Calculated properties

* rhombohedral trifluoride-structured AlF3 (10−10)/CoAl (110) interface: r²SCAN+rVV10 with HSE06 band edges Schottky barrier to the conduction band 2.63 eV
* cubic LaRu2 (100) contact on cubic ZnS (100), coincidence cell 2: r²SCAN+rVV10 with HSE06 band edges (remark: this method failed a lab check: a barrier's change between two metals on one substrate) Schottky barrier to the conduction band 1.52 eV, Schottky barrier to the valence band 1.88 eV
* fcc Pt (111) contact on cuprite Cu2O (110): r²SCAN+rVV10 with HSE06 band edges (remark: this method failed a lab check: a barrier's change between two metals on one substrate) Schottky barrier to the conduction band 1.09 eV, Schottky barrier to the valence band 0.862 eV
* AlB2-type ThNi2 (10-11) contact on orthorhombic AlGaN2 (100) [wurtzite (11-20)], coincidence cell 4: r²SCAN+rVV10 with HSE06 band edges (remark: this method failed a lab check: a barrier's change between two metals on one substrate) Schottky barrier to the conduction band 1.99 eV, Schottky barrier to the valence band 2.40 eV
* fluorite-type PtIn2 (110) contact on TiO2 (110) [P4_2/mnm]: r²SCAN+rVV10 with HSE06 band edges (remark: this method failed a lab check: a barrier's change between two metals on one substrate) Schottky barrier to the conduction band 0.46 eV, Schottky barrier to the valence band 2.91 eV
* P63/mmc TaS2(0001) on C2/m Zn2V2O7(110): r²SCAN+rVV10 with HSE06 band edges (remark: this method failed a lab check: a barrier's change between two metals on one substrate) Schottky barrier to the conduction band 1.10 eV, Schottky barrier to the valence band 2.35 eV
* Ir/GaP (100) contact: r²SCAN with HSE06 band edges (remark: this method failed a lab check: a barrier's change between two contacts on one III–V crystal; this method failed a lab check: a barrier's change between two nitrides or other such compounds on Si or Ge) Schottky barrier to the conduction band 0.98 eV, Schottky barrier to the valence band 1.25 eV
* Sb on SiGe(001): r²SCAN with HSE06 band edges Schottky barrier to the conduction band 0.54 eV, Schottky barrier to the valence band 0.50 eV